Calculated properties

InAg6Sb (Pmm2)
functional: r2SCAN meta-GGA
imaginary dielectric function ε_2 (interband only) at 3 eV: 12
imaginary dielectric function ε_2 (interband only) at 5 eV: 4.0

P42/mnm MgF2(110) on F-43m InP(110)
functional: r²SCAN+rVV10
work per unit area to separate the interface into two free surfaces: 0.313 J/m^2
closest atomic contact across the interface: 2.37 Å
interface dipole: -0.00102 eV

CaPb3Te4 (Cmmm)
functional: G₀W₀@HSE06 with spin-orbit coupling
E_inv (G0W0, negative for inverted bands): 0.51 eV
classification margin from one-shot GW: 0.51 eV

RbBaP (P63/mmc)
functional: optB88-vdW
average volume per atom: 32.5 Å³/atom